crystal & space group & theory & remark & result \\
\hline
Ca3Ga2N4 & C2/m & r2SCAN & - & optical dielectric constant 5.61; ε_ionic 9.67; refractive index 2.37; birefringence Δn 0.276; R (below E_g) 0.165; high-frequency polarizability α_∞ 18.8 Å³ per formula unit \\
Bi6CoO8(SO4)2 & C2 & HSE06 & - & optical dielectric constant 4.15; refractive index 2.04; birefringence Δn 0.157; R (below E_g) 0.117; high-frequency polarizability α_∞ 44.3 Å³ per formula unit \\
AgCuGaF₆ & C2/c & r²SCAN and HSE06 & - & optical dielectric constant 2.28; ε_ionic 4.21; refractive index 1.51; birefringence Δn 0.055; R (below E_g) 0.041; high-frequency polarizability α_∞ 8.75 Å³ per formula unit \\
SrCaAs₂ & P6̄2m & HSE06 & - & optical dielectric constant 7.46; refractive index 2.73; birefringence Δn 0.740; R (below E_g) 0.215; high-frequency polarizability α_∞ 18.4 Å³ per formula unit \\
SrSn₃S₄ & Pm & HSE06 & - & optical dielectric constant 10.4; refractive index 3.23; birefringence Δn 0.354; R (below E_g) 0.278; high-frequency polarizability α_∞ 36.1 Å³ per formula unit \\
Si₃As₄ & P4̄3m & HSE06 & - & optical dielectric constant 12.7; refractive index 3.57; birefringence Δn 0.000; R (below E_g) 0.316; high-frequency polarizability α_∞ 28.8 Å³ per formula unit \\
Cu3TiO4 & P21/c & HSE06 & - & optical dielectric constant 5.98; refractive index 2.45; birefringence Δn 0.272; R (below E_g) 0.176; high-frequency polarizability α_∞ 13.6 Å³ per formula unit \\
NaTlO2 & R-3m & HSE06 & - & optical dielectric constant 4.33; refractive index 2.08; birefringence Δn 0.374; R (below E_g) 0.123; high-frequency polarizability α_∞ 6.75 Å³ per formula unit \\
lanthanum pentaborate (LaB₅O₉) & P2₁/c & r2SCAN & - & optical dielectric constant 2.99; ε_ionic 5.21; refractive index 1.73; birefringence Δn 0.030; R (below E_g) 0.071; high-frequency polarizability α_∞ 14.2 Å³ per formula unit \\
Ca₂GeS₃ & Immm & HSE06 & - & optical dielectric constant 7.45; refractive index 2.73; birefringence Δn 0.572; R (below E_g) 0.215; high-frequency polarizability α_∞ 21.7 Å³ per formula unit \\
Sr₂BN₂F & Pnma & HSE06 & - & optical dielectric constant 3.26; refractive index 1.81; birefringence Δn 0.130; R (below E_g) 0.083; high-frequency polarizability α_∞ 10.1 Å³ per formula unit \\
BaCaF₄ & P4/mmm & r2SCAN & - & optical dielectric constant 2.26; ε_ionic 6.44; refractive index 1.50; birefringence Δn 0.009; R (below E_g) 0.040; high-frequency polarizability α_∞ 6.98 Å³ per formula unit \\
SrAg2Se2 & P-3m1 & r²SCAN and r²SCAN+rVV10 & - & optical dielectric constant 7.06; ε_ionic 6.17; refractive index 2.66; birefringence Δn 0.008; R (below E_g) 0.205; high-frequency polarizability α_∞ 19.4 Å³ per formula unit \\
InAsF₆ & R3̄ & HSE06 & - & optical dielectric constant 2.47; refractive index 1.57; birefringence Δn 0.014; R (below E_g) 0.049; high-frequency polarizability α_∞ 9.51 Å³ per formula unit \\
FeSiP₃O₁₁ & R3̄c & r²SCAN+U and HSE06 & - & optical dielectric constant 2.72; ε_ionic 3.63; refractive index 1.65; birefringence Δn 0.008; R (below E_g) 0.060; high-frequency polarizability α_∞ 17.1 Å³ per formula unit \\
strontium thioaluminate (SrAl₂S₄) & Fddd & HSE06 & - & optical dielectric constant 4.20; refractive index 2.05; birefringence Δn 0.112; R (below E_g) 0.119; high-frequency polarizability α_∞ 20.3 Å³ per formula unit \\
SrRu2O6 & P-31m & HSE06, on the structure from r²SCAN & - & optical dielectric constant 6.36 \\
CsCuS4 & P212121 & r²SCAN and r²SCAN+rVV10 & - & optical dielectric constant 5.04; ε_ionic 1.83; refractive index 2.25; birefringence Δn 0.652; R (below E_g) 0.147; high-frequency polarizability α_∞ 20.9 Å³ per formula unit \\
CaAu₂O₄ & I4₁/a & HSE06 & - & optical dielectric constant 5.58; refractive index 2.36; birefringence Δn 0.298; R (below E_g) 0.164; high-frequency polarizability α_∞ 13.1 Å³ per formula unit \\
Ba₂Zn₂O₂TeSe & P3m1 & r2SCAN & - & optical dielectric constant 5.25; ε_ionic 6.39; refractive index 2.29; birefringence Δn 0.288; R (below E_g) 0.154; high-frequency polarizability α_∞ 27.4 Å³ per formula unit \\
Li₃V₅O₁₀ & P1̄ & HSE06, on the structure from r²SCAN+U & - & optical dielectric constant 4.56 \\
Tl₅Nb₂S₄Br₉ & Immm & r²SCAN and r²SCAN+rVV10 & has imaginary modes & optical dielectric constant 5.19; refractive index 2.28; birefringence Δn 0.158; R (below E_g) 0.152; high-frequency polarizability α_∞ 79.7 Å³ per formula unit; highest LO frequency of the IR-active modes 579 cm^-1 \\
Li₁₃P₄N₁₀Cl₃ & Fm3̄m & r2SCAN & has imaginary modes & optical dielectric constant 3.37; refractive index 1.84; birefringence Δn 0.000; R (below E_g) 0.087; high-frequency polarizability α_∞ 35.0 Å³ per formula unit; highest LO frequency of the IR-active modes 1152 cm^-1 \\
GaCrTaO6 & P42nm & HSE06 & - & optical dielectric constant 5.83; refractive index 2.41; birefringence Δn 0.015; R (below E_g) 0.172; high-frequency polarizability α_∞ 13.7 Å³ per formula unit \\
weberite calcium pyroantimonate & - & HSE06 & - & optical dielectric constant 3.50; refractive index 1.87; birefringence Δn 0.018; R (below E_g) 0.092; high-frequency polarizability α_∞ 15.2 Å³ per formula unit \\
Ba₂Co(OH)₆ & P2₁/c & HSE06 & - & optical dielectric constant 3.00; refractive index 1.73; birefringence Δn 0.012; R (below E_g) 0.072; high-frequency polarizability α_∞ 15.3 Å³ per formula unit \\
Ca₅ZnO₆ & C2/m & r2SCAN & - & optical dielectric constant 3.74; ε_ionic 41.2; refractive index 1.93; birefringence Δn 0.003; R (below E_g) 0.101; high-frequency polarizability α_∞ 17.9 Å³ per formula unit \\
Ca2LaVN4 & Pmn21 & r2SCAN & - & optical dielectric constant 5.81; ε_ionic 9.87; refractive index 2.41; birefringence Δn 0.165; R (below E_g) 0.171; high-frequency polarizability α_∞ 19.5 Å³ per formula unit \\
BaSn₃O₄ & P6̄2c & HSE06 & - & optical dielectric constant 5.28; refractive index 2.30; birefringence Δn 0.081; R (below E_g) 0.155; high-frequency polarizability α_∞ 21.9 Å³ per formula unit \\
AgSbTeO₆ & P3̄1c & r2SCAN & - & optical dielectric constant 4.05; ε_ionic 4.79; refractive index 2.01; birefringence Δn 0.179; R (below E_g) 0.113; high-frequency polarizability α_∞ 14.9 Å³ per formula unit \\
BiFe₂ScO₆ & R3 & r²SCAN+U and HSE06 & - & optical dielectric constant 5.82; ε_ionic 25.1; refractive index 2.41; birefringence Δn 0.099; R (below E_g) 0.171; high-frequency polarizability α_∞ 17.2 Å³ per formula unit \\
CrSbTe & P2₁3 & HSE06 & - & optical dielectric constant 17.3; refractive index 4.16; birefringence Δn 0.000; R (below E_g) 0.375; high-frequency polarizability α_∞ 15.0 Å³ per formula unit \\